Task: estimate the r2SCAN result for Al$_{4}$PN$_{3}$ (P-43m).
Answer: cell volume 100.6 Å³ and number of atoms in the cell 8

Q: What does PBEsol give for Pt$_{2}$MoSi$_{3}$ (Pmc2$_{1}$)?
A: The conventional cell volume is 174.5 Å³, the number of formula units Z is 2 and the volume per atom is 14.54 Å³.